At the DFT-PBEsol level, LiAg4Br5 (I4/m, #87) shows a cell volume (Z = 2) of 449.5 Å³ and a volume per atom of 22.48 Å³.